Simulation summary

## Rb2NaMgF6 (space group Fm-3m)
r²SCAN results
DOS(EF): 0.97 per eV per atom

## Y6Zn23 (space group Fm-3m, no. 225)
r²SCAN results
DOS(EF): 0.31 per eV per atom